DFT results

formula	symmetry	method	magnetic Curie temperature [K]	magnetic transition temperature from mean-field theory (MFT) [K]	Weiss temperature [K]	energy span of the magnon dispersion [meV]	magnon stiffness [meV Å²]	magnetic exchange stiffness (A$_{ex}$) [pJ/m]
Li$_{2}$SrCoO$_{4}$	I$\bar{4}$2m	r2SCAN+U	112	145	145	29	61	1.3